Calculated properties

At the r²SCAN+rVV10 with HSE06 band edges level, the P63/mmc Be(0001)/R32 Ga7Te10(01-12) interface (remark: this method failed a lab check: a barrier's change between two metals on one substrate) shows an n-type barrier height of 0.888 eV and a p-type barrier height of 0.599 eV.

According to r²SCAN+rVV10 with HSE06 band edges, the P42/mnm RuO2(100)/Fm-3m CdF2(110) interface (remark: this method failed a lab check: a barrier's change between two metals on one substrate) has an n-type barrier height of 0.312 eV and a p-type barrier height of 4.91 eV.

According to r²SCAN with HSE06 band edges, a film of CrB on diamond(110) (remark: this method failed its lab check) has an n-type barrier height of 4.36 eV and a p-type barrier height of 0.94 eV.

At the r²SCAN+rVV10 with HSE06 band edges level, Ag(111) on ZrO2(−111) (baddeleyite type) shows an n-type barrier height of 1.44 eV.

According to r²SCAN+rVV10 with HSE06 band edges, Al(111) on β-YF3-structured YF3(001) has an n-type barrier height of 3.35 eV.

At the r²SCAN+rVV10 with HSE06 band edges level, the Pm-3n W(111)/P-3m1 Pr2O2Se(0001) interface (remark: this method failed a lab check: a barrier's change between two metals on one substrate; 4f levels left out) shows an n-type barrier height of 1.06 eV and a p-type barrier height of 1.94 eV.

According to r²SCAN+rVV10 with HSE06 band edges, Mo(110) on Ca-terminated orthorhombic perovskite-structured CaZrO3(010) has an n-type barrier height of 1.34 eV.

According to r²SCAN+rVV10 with HSE06 band edges, the Pnnm PtGe2(101)/F-43m ScPdSb(100) interface (remark: this method failed a lab check: a barrier's change between two metals on one substrate) has an n-type barrier height of 0.55 eV and a p-type barrier height of -0.15 eV.

According to r²SCAN+rVV10 with HSE06 band edges, Im-3m Nb(110) on I41/a ZrGeO4(001) (remark: this method failed a lab check: a barrier's change between two metals on one substrate) has an n-type barrier height of 1.27 eV and a p-type barrier height of 4.56 eV.

According to r²SCAN+rVV10 with HSE06 band edges, the I4/mmm MoSi2(101)/Fd-3m La2Hf2O7(110) interface, fit 2 (remark: this method failed a lab check: a barrier's change between two metals on one substrate) has an n-type barrier height of 2.41 eV and a p-type barrier height of 3.50 eV.

At the r²SCAN with hybrid band edges level, Dy0.7Y0.3O1.5 in contact with 3C-SiC (remark: a learned potential made the glass; this method failed its lab check; 4f levels left out) shows an electron tunneling barrier of 2.645 eV and a hole tunneling barrier of 0.539 eV.

At the r²SCAN+rVV10 with HSE06 band edges level, the P63/mcm Zr5Al3C(10-10)/P-4m2 HgCdTe2(100) [zincblende (110)] interface (remark: this method failed a lab check: a barrier's change between two metals on one substrate) shows an n-type barrier height of -0.48 eV and a p-type barrier height of 0.91 eV.

According to r²SCAN with HSE06 band edges, a film of Er3Si5 on Si(110), with Be segregated at the interface (remark: this method failed its lab check; 4f levels left out) has an n-type barrier height of 0.34 eV and a p-type barrier height of 0.78 eV.

At the r²SCAN+rVV10 with HSE06 band edges level, the Fm-3m NbN(100)/F-43m GaP(110) interface (remark: this method failed a lab check: a barrier's change between two metals on one substrate) shows an n-type barrier height of 1.42 eV and a p-type barrier height of 0.79 eV.

At the r²SCAN with HSE06 band edges level, Tm on Ga2AsP(001) (remark: this method failed a lab check: a barrier's change between two contacts on one III–V crystal; this method failed a lab check: a barrier's change between two nitrides or other such compounds on Si or Ge; 4f levels left out) shows an n-type barrier height of 0.48 eV and a p-type barrier height of 1.33 eV.

At the r²SCAN+rVV10 with HSE06 band edges level, Rh(001) on Hf-terminated orthorhombic perovskite-structured SrHfO3(010) shows an n-type barrier height of 2.96 eV.

At the r²SCAN with HSE06 band edges level, a film of Pd on BeTe(110) (remark: this method failed a lab check: a barrier's change between two contacts on one III–V crystal; this method failed a lab check: a barrier's change between two nitrides or other such compounds on Si or Ge) shows an n-type barrier height of 1.90 eV and a p-type barrier height of 0.51 eV.

According to r²SCAN+rVV10 with HSE06 band edges, the P63/mmc Hf2S(0001)/P3121 Te(10-10) interface (remark: this method failed a lab check: a barrier's change between two metals on one substrate) has an n-type barrier height of 0.507 eV and a p-type barrier height of -0.0952 eV.

According to r²SCAN+rVV10 with HSE06 band edges, Ni(001) on HfO2(−111) (baddeleyite structure) has an n-type barrier height of 2.06 eV. Experimentally, Ni on HfO2 has a Schottky barrier for electrons of 3.4 eV (ALD film on (100) Si, internal photoemission).

At the r²SCAN+rVV10 with HSE06 band edges level, Ag(111) on Li3PO4(010) (lithiophosphate structure) shows an n-type barrier height of 4.54 eV.

At the r²SCAN+rVV10 with HSE06 band edges level, the P-3m1 Co2AlSi2(11-20)/F-43m BP(110) interface (remark: this method failed a lab check: a barrier's change between two metals on one substrate) shows an n-type barrier height of 1.23 eV and a p-type barrier height of 0.721 eV.

According to r²SCAN+rVV10 with HSE06 band edges, the P-3m1 Ta2C(01-11)/Fm-3m MgO(100) interface (remark: this method failed a lab check: a barrier's change between two metals on one substrate) has an n-type barrier height of 3.02 eV and a p-type barrier height of 3.67 eV.

At the r²SCAN+rVV10 with HSE06 band edges level, Fm-3m TiN(100) on F-43m HfPdSn(100) (remark: this method failed a lab check: a barrier's change between two metals on one substrate) shows an n-type barrier height of 0.301 eV and a p-type barrier height of 0.280 eV.

According to r²SCAN+rVV10 with HSE06 band edges, Rh(100)/monolayer SnSe (remark: the sheet didn't stay whole; this method failed a lab check: a barrier's change between two contacts, against spectra) has an n-type barrier height of 0.386 eV and a p-type barrier height of 1.159 eV.